compound; symmetry; functional; adsorption energy ΔE_ads of CO calculated with the BEEF-vdW functional [eV]
(001)-oriented Pt2Ge surface; I4/mmm; BEEF-vdW, on RPBE's structures; -0.99